formula & space group & theory & conventional cell volume (Z = 4) [Å³] \\
\hline
Ga2 S1 Se1 Te1 & #9 & r2SCAN & 580.2 \\